| crystal | space group | functional | result |
|---|---|---|---|
| orthorhombic CuInHfTe₂S | Cmcm | r²SCAN shifted to the HSE06 gap | refractive index n along [100] at λ = 589 nm 4.07; n (E ∥ b, λ = 589 nm) 4.39; c-axis refractive index at 589 nm 5.27 |
| monoclinic NaCuCl₄ | P2₁/c | r²SCAN+rVV10 shifted to the HSE06 gap | refractive index at 14° from [001] at a wavelength of 589 nm 2.59; n (E ∥ b, λ = 589 nm) 2.70; real part of the refractive index at 589 nm with the electric field 41° off the a axis 4.17 |
| orthorhombic K₂GeO₃ | Cmc2₁ | r²SCAN shifted to the HSE06 gap | refractive index n along [100] at λ = 589 nm 1.62; n (E ∥ b, λ = 589 nm) 1.61; c-axis refractive index at 589 nm 1.60 |
| triclinic C₁₃H₁₀CuN₂O₆ | P1̄ | r²SCAN+rVV10 shifted to the HSE06 gap | real part of the refractive index at 589 nm with the electric field 45° off the a axis 1.55; refractive index at 36° from [001] at a wavelength of 589 nm 1.97; principal refractive index at 589 nm (48° from b) 2.05 |